DFT results

Formula; Space group; Case; Functional; Remark; Result
monoclinic Sc2TiCo2 intermetallic; No. 15; -; r²SCAN; -; ⟨μ_spin(Co)⟩ within atomic spheres 0.20 μ_B
monoclinic ordered AgTe0.5S1.5; No. 9; -; DD-r2SCANH with spin-orbit coupling; -; computed Eg 1.9 eV
monoclinic Tl2ScSnSe4 (thallium scandium tin selenide); No. 10; -; r2SCAN+rVV10; -; "shortest Sc–Se distance 2.73 Å; shortest Sn–Se distance 2.82 Å; shortest Tl–Se distance 3.20 Å"
monoclinic C6H7Br4NTi; No. 14; -; r2SCAN+rVV10; -; "magnitude of e²qQ/h at the Ti site 27.9 MHz; highest ν_NQR(Ti) 5.93 MHz"
hexagonal dilithium peroxide; No. 189; H_{i}, equilibrated with the crystal's decomposition phases; r2SCAN with HSE06 band edges; further charges may be stable; formation energy with the Fermi level at midgap 0.45 eV
rhombohedral Y4PtZn2Al intermetallic; No. 166; -; r²SCAN; -; "per-atom electron population of the occupied Y(4d) states 2.3; centroid of the occupied Y 4d PDOS (EF = 0) -2.17 eV; per-atom electron population of the occupied Pt(5d) states 9.0; centroid of the occupied Pt 5d PDOS (EF = 0) -3.59 eV; per-atom electron population of the occupied Zn(3d) states 9.9; centroid of the occupied Zn 3d PDOS (EF = 0) -7.40 eV"
monoclinic C5H5BBrNO2; No. 14; -; r2SCAN+rVV10 shifted to the HSE06 gap; -; "long-wavelength refractive index 1.78; high-frequency dielectric constant ε∞ 3.15; refractive index at a wavelength of 589 nm 1.82; long-wavelength Δn 0.249; refractive-index anisotropy at 589 nm 0.281; Abbe number 24"
tetragonal La2HfIr4Si3 (lanthanum hafnium iridium silicide); No. 115; -; r²SCAN; -; "La 5d projected DOS at the Fermi level (states/eV per La atom) 0.46; La 4f projected DOS at the Fermi level (states/eV per La atom) 0.078; Hf 5d projected DOS at the Fermi level (states/eV per Hf atom) 0.48; Ir 5d projected DOS at the Fermi level (states/eV per Ir atom) 0.24; Si 3p projected DOS at the Fermi level (states/eV per Si atom) 0.28"
triclinic Nd(NO3)3·6H2O; No. 2; -; r2SCAN+rVV10; -; "effective mass mn* for electrons 8° away from the a axis 13 m0; conduction-band effective mass 11° off the ac-plane normal 34 m0; conduction-band effective mass at 8° from the c axis 41 m0"
La4PdGe; Pmmn; -; r²SCAN; -; "mean net atomic charge of La from Bader analysis 0.90 e; mean net atomic charge of Pd from Bader analysis -1.80 e; mean net atomic charge of Ge from Bader analysis -1.80 e"
tetragonal Zr2NiIr3Si4 (zirconium nickel iridium silicide); No. 115; -; r²SCAN; -; mean atomic volume 15 Å3/atom
tetragonal Ba2SrSb2 (barium strontium antimonide); No. 127; -; r2SCAN+rVV10; -; N(EF) 0.076 per eV per atom